Simulation summary

According to HSE06, CaLaNS (space group R3m) has a calculated band gap of 2.89 eV.

At the r2SCAN level, a neutral O interstitial in Cd6ZnTe7 (space group R3m) (42-atom cell, from the pure elements) shows a formation energy of -0.73 eV.

At the r2SCAN+rVV10 with HSE06 band edges level, Fm-3m PtIn2(110) on Pnma AlO2H(100) (remark: this method failed a lab check: a barrier's change between two metals on one substrate) shows an electron barrier of 4.03 eV and a hole barrier of 3.82 eV.

At the r2SCAN level, CaScPt2Al (space group I-4m2) shows a formation energy of -1.11 eV per atom.

According to r2SCAN, Ca4CdO5 (space group C2/m) has an electron density of states mass of 0.45 m_e, an effective density of conduction states at 300 K of 7.7e+18 per cm³, a distance to the next conduction band of 1.97 eV, a hole mass of 3.2 m_e, a hole density of states mass of 7.9 m_e and an effective density of valence states at 300 K of 5.6e+20 per cm³.

According to PBEsol, 211 MAX phase V2AlC (-2% uniaxial strain parallel to [11-20]) has a lowest optical phonon at the zone centre (negative if imaginary) of 110.5 cm⁻¹.

According to HSE06, NbFeIr2 (space group P4/mmm) (remark: doubtful; without LO-TO splitting) has a highest zone-center phonon frequency of 233 cm⁻¹.

According to PBEsol, L21 Co2FeSi (-2.4% uniaxial strain parallel to [001]) has a lowest optical phonon at the zone centre (negative if imaginary) of 211.3 cm⁻¹.

At the r2SCAN+U+rVV10 level, monoclinic Cr(NH3)4ICl2 (space group #12) shows a quadrupole coupling size (N) of 2.36 MHz, a highest NQR line (N) of 1.82 MHz, a field gradient Vzz (I) of -9.30 ×10²¹ V/m², a field gradient's asymmetry (I) of 0.31, a quadrupole coupling size (I) of 155 MHz and a highest NQR line (I) of 45.6 MHz.

According to r2SCAN+rVV10 with HSE06 band edges, trigonal Sc2C(0001)/high-temperature hexagonal BaAl2O4(0001) (remark: this method failed a lab check: a barrier's change between two metals on one substrate) has an electron barrier of 0.705 eV and a hole barrier of 4.93 eV.

According to r2SCAN, orthorhombic Ni6Pd5Ge6 (space group #35) has a density of 9.16 g/cm³, an energy above competing phases of 39 meV/atom, a cohesive energy of 4.59 eV/atom and a states at Fermi level of 0.17 per eV per atom.

According to r2SCAN, Sc2GaB2 (space group Pmmm) has a density of 4.50 g/cm³, an energy above competing phases of 30 meV/atom and a states at Fermi level of 0.31 per eV per atom.

At the r2SCAN+rVV10 level, RbPuGe2Br8 (space group P-1) shows an energy above hull of 77 meV/atom, a cohesive energy of 3.25 eV/atom, a density of 4.38 g/cm³ and a formation energy with spin-orbit coupling of -1.195 eV/atom.

At the r2SCAN level, orthorhombic CaPtGaSn (space group #36) shows an absorption of a small sphere in water (400 to 700 nm) of 17 μm²/μm³ and an absorption of a small sphere in water (700 to 1350 nm) of 6.8 μm²/μm³.

According to r2SCAN+rVV10, trigonal BaMgCdCl6 (space group #163) has a quadrupole coupling size (Cl) of 12.2 MHz and a highest NQR line (Cl) of 6.27 MHz.

According to r2SCAN, monoclinic Cu6Zn2Ga (space group #12) (remark: metallic, and in good metals electrons carry most of the heat) has a bulk over shear modulus of 3.64, a longitudinal sound speed of 4.69 km/s, a transverse sound speed of 2.10 km/s, a mean sound speed of 2.37 km/s, a Debye temperature of 307 K and a minimum lattice thermal conductivity of 0.93 W/(m K).